DFT results

formula & symmetry & case & functional & result \\
\hline
MgVO₂ & R3̄m, No. 166 & - & r2SCAN+U & rms vibrational amplitude of magnesium in the c direction at 298 K 0.065 Å; √⟨u_⊥c²⟩ of Mg at 298 K 0.063 Å; rms vibrational amplitude of vanadium in the c direction at 298 K 0.053 Å; √⟨u_⊥c²⟩ of V at 298 K 0.058 Å; rms vibrational amplitude of oxygen in the c direction at 298 K 0.064 Å; √⟨u_⊥c²⟩ of O at 298 K 0.064 Å \\
InGa3Te4 & P63mc & - & r2SCAN+rVV10 & distance to the convex hull 17 meV per atom; cohesive energy (E_coh) 3.12 eV per atom; mass density 5.47 g/cc; formation energy with SOC -0.398 eV per atom \\
MgSnZn2Te4 & C2/m & - & HSE & minimum optical phonon frequency ω_min at the Γ point (imaginary modes negative) 22.23 cm^-1 \\
Rb₂MnZr₃O₈ & R3m, No. 160 & - & r2SCAN+U shifted to the HSE06 gap & RI (long-wavelength limit) 1.81; clamped-ion dielectric permittivity ε(∞) 3.26; RI at 589 nm 1.84; birefringence Δn at long wavelengths 0.138; 589 nm birefringence 0.150; Abbe number 36 \\
LuNiGe & Pnma & - & r²SCAN & bulk modulus K 124 GPa \\
ordered Ca₀.₂₅Sr₀.₇₅S & P4/mmm, No. 123 & - & PET-OMAD-S (machine-learned potential) & C44 25.57 GPa; Poisson's ratio (Voigt–Reuss–Hill average) 0.238; polycrystalline longitudinal elastic wave velocity vl 5.303 km s⁻¹; speed of sound (shear waves, polycrystal) 3.108 km s⁻¹; Debye characteristic temperature from elastic data 348.1 K \\
Pt₂InTe₃ & P3̄m1, No. 164 & - & r2SCAN+rVV10 & zz component of the In electric-field-gradient tensor in its principal axis system -2.15 ×10²¹ V/m²; asymmetry parameter of the electric field gradient at In 0.00; abs(CQ) for In 40.1 MHz; highest pure quadrupole resonance frequency of indium 6.68 MHz; zz component of the Te electric-field-gradient tensor in its principal axis system -8.00 ×10²¹ V/m²; asymmetry parameter of the electric field gradient at Te 0.73 \\
baghdadite (Ca₃ZrSi₂O₉) & - & point defect La(Ca), 4e Wyckoff site, (x, y, z) = (0.12, 0.17, 0.09) & r2SCAN with HSE06 band edges & ZPL energy for hole capture by the 0 charge state 5.44 eV; E_rel (h⁺ capture at q = 0) 1.24 eV; mean energy of the phonons coupled to hole capture by a centre of charge 0 64 meV; Huang–Rhys factor (lower bound) for hole capture in the 0 charge state 19.3; classical energy barrier for hole capture by multiphonon emission at charge 0 3.57 eV; free-to-bound emission peak (radiative hole capture, initial q = 0) 4.20 eV \\
Rb₂K₅O₂I₃ & I4/mmm, No. 139 & - & r2SCAN+rVV10 & electron band mass 0.36 m_e \\
SrCa₂YPd & P4/mmm, No. 123 & - & r²SCAN & hyperbolic window width 0.00 eV; mean imaginary part of the interband dielectric function from 800 to 2500 nm 32 \\
Sn₃S₄Se₂ & C2/m, No. 12 & -4.5% strain along [010], no Poisson relaxation & HSE06+D3(BJ) & minimum optical phonon frequency ω_min at the Γ point (imaginary modes negative) 49.91 cm^-1 \\
Heusler MnFe₂Si & - & - & MACE-MPA-0 (machine-learned potential) & minimum optical phonon frequency ω_min at the Γ point (imaginary modes negative) 198.4 cm^-1 \\
ZrHg₂Al₅ & Pmma, No. 51 & - & r²SCAN & formation energy per atom -0.15 eV per atom \\
CoNi₃Ga₄Ge₄ & I4̄2m, No. 121 & -3.6% strain along [110], no Poisson relaxation & r²SCAN & minimum optical phonon frequency ω_min at the Γ point (imaginary modes negative) 96.18 cm^-1 \\
Ag2Ga2Te3S & C2 & - & r2SCAN and r2SCAN+rVV10 & RI for light linearly polarised in the direction θ = 67° (from z), φ = 180° (from x) 2.981; n (E ∥ b) 3.003; RI for light linearly polarised in the direction θ = 23° (from z), φ = 0° (from x) 3.012 \\
SrYCu₂O₅ & P4/mmm, No. 123 & - & r²SCAN & bulk modulus K 148 GPa \\